hexagonal Co3N, under biaxial strain of -2.25% in the (11-20) plane, other dimensions fixed | MS1 | density of electronic states g(E) within roughly 0.2 eV on either side of the Fermi level: 0.515 states/eV per atom | spin polarization around the Fermi energy: 0.15 % | largest local magnetic moment (spin contribution): 1.072 μ_B